1T-ZrSe₂ (P3̄m1), interstitial Li by HSE06 => ε(+/0) − E_v 0.96 eV, E_c − ε(+/0) 0.00 eV